Calculated properties

Q: What does RPBE give for orthorhombic chromium arsenide in No. 62?
A: The compression modulus is 75 GPa.

Task: estimate the DFT (r2SCAN) result for monoclinic Zn2InGa6 in No. 12.
Answer: Im ε_inter at ħω = 0.5 eV 137, Im ε_inter at ħω = 0.75 eV 110, Im ε_inter at ħω = 1 eV 80, Im ε_inter at ħω = 1.25 eV 68, Im ε_inter at ħω = 1.5 eV 62 and Im ε_inter at ħω = 2 eV 28

Q: What does DFT (r2SCAN) give for rhombohedral LuSc3O6 in No. 146?
A: The calculated minimum direct band gap is 4.42 eV.

Task: estimate the DFT (r2SCAN) result for orthorhombic BaCaPd2In4 in No. 38.
Answer: ΔEf -0.67 eV per atom

Task: estimate the DFT (r2SCAN) result for rhombohedral CaBiO3 in No. 146.
Answer: calculated slope of the minimum direct gap vs. ln(V/V0) -0.42 eV and inverse volume compressibility 111 GPa

Q: What does r2SCAN+rVV10 give for tetragonal Cs4TeI2 in No. 139?
A: The calculated band gap Eg is 2.02 eV.

Task: estimate the HSE06+D3(BJ) result for trigonal GeScSbSe in No. 156.
Answer: volume per atom 28.4 Å3/atom

Q: What does DFT-PBEsol give for tetragonal Cu2CdCl4 in No. 121?
A: The calculated minimum direct band gap is 0.689 eV.

Q: What does r2SCAN+U and HSE06 give for CoFeO(BO3) warwickite in No. 62?
A: The electronic contribution to the dielectric constant is 4.20, the lattice contribution to the permittivity ε_latt is 8.28, the index of refraction is 2.05, the Δn is 0.041, the sub-gap reflectivity R is 0.118 and the electronic polarizability αe is 8.41 Å³ per formula unit.

Task: estimate the DFT-PBEsol result for tetragonal Ti3Pd5 in No. 123 (+1.6% biaxial strain in the (110) plane).
Answer: lowest zone-centre optic mode frequency (negative when imaginary) 62.03 cm⁻¹

Task: estimate the r2SCAN+rVV10 result for the nickel disilicide (110)/single-layer molybdenum ditelluride contact.
Answer: unrelaxed separation energy per unit area 0.397 J m⁻², out-of-plane spacing between the 2D layer and the electrode 3.41 Å, work function Φ of the contact 4.84 eV and change in vacuum level upon adsorption of the 2D material -0.332 eV

Q: What does DFT (r2SCAN) give for orthorhombic ScAg3 in No. 59?
A: The shear modulus is 36.1 GPa, the modulus of elasticity is 96.6 GPa, the Poisson's ratio is 0.34, the crystallographic density Dx is 8.46 g/cm^3, the inverse volume compressibility is 99.2 GPa and the AU is 0.36.

Task: estimate the DFT (LDA) result for tetragonal Ti3MoAl2 in No. 123.
Answer: DOS near EF (about ±0.2 eV) 0.633 states/eV per atom

Q: What does DFT (r2SCAN) give for Y2Co2Ga in Cmmm?
A: The ΔEf is -0.32 eV per atom.

Task: estimate the DFT (r2SCAN) result for orthorhombic Ca2Ni2In in No. 71.
Answer: reflectance at a wavelength of 450 nm 54 %, reflectance at a wavelength of 550 nm 55 %, reflectance at a wavelength of 633 nm 59 % and reflectance at a wavelength of 650 nm 58 %

Q: What does MACE-MPA-0 (machine-learned potential) give for tetragonal Ga4NAs2Sb in No. 121 (at 0.5 GPa)?
A: The lowest zone-centre optic mode frequency (negative when imaginary) is 74.17 cm⁻¹.

Q: What does r2SCAN+rVV10 give for hexagonal zinc sulphide?
A: The crystallographic density Dx is 4.18 g/cm^3, the formation energy with respect to competing phases is -568 meV atom⁻¹ and the cohesive energy Ec is 3.34 eV per atom.
In the lab, it shows a density of 4.09 g/cm³ (wurtzite 2H, X-ray density). In the lab, ZnS (phase not stated) shows a cohesive energy of 3.16 eV per atom.

Task: estimate the DFT (r2SCAN) result for TiV2P in Cmcm.
Answer: Im ε_inter at ħω = 0.5 eV 46, Im ε_inter at ħω = 0.75 eV 44, Im ε_inter at ħω = 1 eV 38, Im ε_inter at ħω = 1.25 eV 35, Im ε_inter at ħω = 1.5 eV 28 and Im ε_inter at ħω = 2 eV 23

Q: What does r2SCAN+rVV10, from the Fermi surface give for TiTaTe4 in P-3m1?
A: The mean plasma frequency is 3.30 eV.

Task: estimate the r2SCAN+U result for Cs4Mn2PdF12 in I41/amd.
Answer: mean-field transition temperature TMF 7.2 K, TCW -20 K and total magnon bandwidth W_mag 1.8 meV

Q: What does hybrid DFT (HSE06) give for ScIn2AlN4 in R3m?
A: The calculated largest energy gap near the Fermi level is 2.781 eV and the calculated occupied-unoccupied gap is 2.781 eV.

Task: estimate the DFT (r2SCAN) result for tetragonal ZrTiMo2Si2 in No. 99.
Answer: volume per atom 16.3 Å3/atom

Task: estimate the DFT (r2SCAN) result for Ho2ReC2 in Pnma.
Answer: intraband plasma frequency 2.58 eV, square root of the mean-square Fermi velocity 3.21 ×10⁵ m/s, interconnect figure of merit ρλ 26.7 ×10⁻¹⁶ Ω m², minimum unscreened plasma frequency 2.28 eV, largest principal plasma frequency 2.85 eV and product of bulk resistivity and mean free path (ρ0λ) along the optimal axis 21.0 ×10⁻¹⁶ Ω m²

Task: estimate the DFT (r2SCAN) result for rhombohedral AlTa3(PO4)6 in No. 146.
Answer: wavenumber ν̃ of the most intense IR line 938 cm⁻¹, maximum IR mode intensity 14095 km/mol, total IR intensity 45733 km/mol and largest ωLO among the polar modes 1335 cm⁻¹